Compound & Space group & Functional & Site moments (Co) [μB] \\
\hline
Fe3Co & C2/m & r2SCAN & 1.99 \\